{"formula": "CrSe2", "sg": "R3m", "case": "evaluated at temperature T = 300 K", "xc": "r²SCAN+rVV10", "median speed (heat carriers along the worst direction) [km/s]": 1.3, "median lifetime (heat carriers along the worst direction) [ps]": 87}
{"formula": "SnHfO4", "sg": "Cmmm", "xc": "an optimally tuned hybrid (PBE-based)", "tuned share of exact exchange at short range [%]": 26.0, "spread of the Wannier function that it's tuned on [Å²]": 0.93}
{"formula": "ZrAg2F6 (1 1 0)", "sg": "P4_2/mnm", "case": "F-terminated, with 2 F beneath, from the bulk band edges", "xc": "HSE06", "surface electron affinity [eV]": 3.85}
{"formula": "Al7Cu2", "sg": "P-31m", "xc": "EAM (force field)", "lowest optical phonon at the zone centre (negative if imaginary) [cm⁻¹]": 105.5}
{"formula": "Al5W", "sg": "P6_322", "xc": "r2SCAN", "electron phonon coupling lambda": 0.16, "three lowest branches share of lambda [%]": 18, "superconducting temperature [K]": 0.00, "superconducting temperature anisotropic [K]": 0.00, "Sommerfeld coefficient with phonon enhancement [mJ/(K² mol of formula units)]": 2.5, "states of both spins at Fermi level [per eV per atom]": 0.15}
{"formula": "AlN", "case": "diffusion of interstitial In, triply positive", "xc": "HSE06", "remark": "r2SCAN's barrier changed by +0.38 eV from the smaller supercell to the larger, so it may not be converged in the cell's size; In r2SCAN a form with the displaced host atom further from the guest, or the host further rearranged, lies up to 0.3 eV below the lowest compact form; r2SCAN's value in the smaller cell, where this and the later corrections are taken, differs from the larger cell's by 0.31 eV; this method missed its lab check", "migration barrier (within the (0 0 1) plane) [eV]": 1.95}
{"formula": "CrHfGe", "sg": "Pnma", "xc": "r2SCAN", "volume [Å³ per atom]": 16.7}
{"formula": "MoTa8W3", "sg": "Immm", "case": "at 4 GPa", "xc": "PBEsol", "volume [Å³ per atom]": 16.6}
{"formula": "jeppeite (K2Ti6O13)", "sg": "C2/m", "xc": "rVV10", "formation energy [eV per atom]": -3.13}
{"formula": "Y2CeCs3Se6", "sg": "C2/m", "xc": "HSE06", "theoretical least direct gap [eV]": 3.01}
{"formula": "Ti4CaSr3O12", "sg": "C2", "xc": "r²SCAN + spin-orbit coupling", "r2SCAN gap with the coupling [eV]": 2.52}
{"formula": "WNiZn2O6", "sg": "P2_1/c", "xc": "r²SCAN+U", "field gradient Vzz (Zn) [×10²¹ V/m²]": -4.48, "field gradient's asymmetry (Zn)": 0.36, "quadrupole coupling size (Zn) [MHz]": 13.2, "highest NQR line (Zn) [MHz]": 3.87, "field gradient Vzz (Ni) [×10²¹ V/m²]": -4.82, "field gradient's asymmetry (Ni)": 0.14}
{"formula": "AlAgF6", "sg": "R-3", "xc": "SevenNet-0 (machine-learned potential)", "lowest optical phonon at the zone centre (negative if imaginary) [cm⁻¹]": 103.2}
{"formula": "ML PtS2 in contact with VN(100)", "xc": "r²SCAN+rVV10", "remark": "the sheet didn't stay whole", "unrelaxed work of separation [J/m²]": 1.210, "spacing [Å]": 2.563, "work function of the contact [eV]": 3.778, "change of vacuum level on adding the sheet [eV]": 1.278}
{"formula": "C14H8BrFe2NO6S2", "sg": "P-1", "xc": "r²SCAN+rVV10", "nearest neighbours (C–Br) [Å]": 1.90}
{"formula": "ZnK3F6", "sg": "P2_1/c", "xc": "r2SCAN", "site moments (Zn) [μB]": 0.30}
{"formula": "Pb4Si3", "sg": "R3m", "xc": "MS-B86bl", "density of states within about 0.4 eV of the Fermi level [states/eV per atom]": 0.290}
{"formula": "MgRbCsI4", "sg": "Cmcm", "xc": "PET-MAD-S 1.6 (machine-learned potential)", "transverse speed of sound in a polycrystal [km/s]": 1.296, "elastic Debye temperature [K]": 120.4}
{"formula": "WV", "sg": "Imma", "xc": "PBEsol", "density of states within about 0.2 eV of the Fermi level [states/eV per atom]": 0.812, "mean Fermi velocity [10⁵ m/s]": 4.750}
{"formula": "CaCo3V4O12", "sg": "P1", "xc": "r²SCAN+U", "magnetic moment [μB per atom]": 0.00}
{"formula": "V6ZrGe6", "sg": "P6/mmm", "xc": "r2SCAN", "field gradient Vzz (Zr) [×10²¹ V/m²]": -2.51, "field gradient's asymmetry (Zr)": 0.00, "quadrupole coupling size (Zr) [MHz]": 10.7, "highest NQR line (Zr) [MHz]": 3.20, "field gradient Vzz (V) [×10²¹ V/m²]": -6.16, "field gradient's asymmetry (V)": 0.69}
{"formula": "RbNa2Au3P2", "sg": "R-3m", "xc": "r²SCAN + spin-orbit coupling", "valence spin splitting [meV]": 0.00, "valence spin splitting coefficient α [eV Å]": 0.00, "conduction spin splitting [meV]": 0.00, "conduction spin splitting coefficient α [eV Å]": 0.00}
{"formula": "Hf2ZrSe6", "sg": "C2/m", "xc": "r²SCAN+rVV10 shifted to the HSE06 gap", "theoretical onset above band gap [eV]": 0.98, "onset of direct absorption at 10 per μm [eV]": 2.12, "direct absorption at 589 nm [per μm]": 9.0, "efficiency of an ideal solar cell 0.5 μm thick by direct absorption [%]": 13.8}
{"formula": "SnY2MgN4", "sg": "I-42m", "xc": "PET-OMat-S (machine-learned potential)", "lowest optical phonon at the zone centre (negative if imaginary) [cm⁻¹]": 159.5}